Calculated properties

Within r2SCAN, MnSn₄ [I4/mmm, #139] is found to have a conventional cell volume of 255.9 Å³ and a number of formula units Z of 2.
LuHgAsTe [P3m1, #156] was studied in r2SCAN+rVV10, where its unit cell volume equals 111.1 Å³, its number of atoms in the cell equals 4 and its volume per atom equals 27.78 Å³.